Computed values

rhombohedral La2Pt15Au2 [No. 166] by r²SCAN → cell volume (hexagonal axes, Z = 3) 1008 Å³
SnCd2SSe2 [P3m1] by LDA → cell volume (6 atoms) 133.5 Å³
trigonal ordered BeHg0.5Zn0.5S2 [No. 156] by PET-OMat-S+D3(BJ) (machine-learned potential) → conventional cell volume (8 atoms) 143.3 Å³
cubic Y3AlO [No. 221] by MS2 → volume of the conventional unit cell 104.5 Å³, number of formula units Z 1
orthorhombic La3CTe [No. 62] by PBEsol → unit cell volume 524.2 Å³, number of atoms in the cell 20, volume per atom 26.21 Å³
rhombohedral La2FeNiO6 [No. 148] by r²SCAN → unit cell volume (hexagonal axes) 342.5 Å³, number of atoms in the cell 30
orthorhombic SrYAu2Al2 [No. 31] by r²SCAN → conventional cell volume 265.3 Å³, number of formula units Z 2
monoclinic SrLa2F8 [No. 8] by r²SCAN → conventional cell volume 339.2 Å³, number of atoms in the cell 22
rhombohedral BiS3 [No. 160] by PBE+D4 → cell volume (hexagonal axes, Z = 3) 289.7 Å³
tetragonal Cs2TaSI5 [No. 107] by rMS-RPBEl → conventional cell volume (Z = 2) 957.4 Å³
orthorhombic strontium lanthanum gallate [No. 63] by r²SCAN → cell volume 373.2 Å³, number of atoms in the cell 28, volume per atom 13.33 Å³
monoclinic ordered In2Se0.5S0.5 [No. 12] by PET-OMAD-S (machine-learned potential) → cell volume V 596.2 Å³, number of atoms in the cell 24, volume per atom 24.84 Å³
Rb2SnClBr5 [I4mm] by PBEsol → volume of the conventional unit cell (Z = 2) 587.7 Å³
InGa3NAs3 [Amm2] by SevenNet-0 (machine-learned potential) → unit cell volume 362.4 Å³, number of formula units Z 2
tetragonal Ga2AlSb3 [No. 119] by SevenNet-l3i5 (machine-learned potential) → volume of the conventional unit cell 357.0 Å³, number of formula units Z 2
monoclinic AlScGa6N8 [No. 12] by PET-OMat-S (machine-learned potential) → volume of the unit cell 315.7 Å³, number of formula units Z 2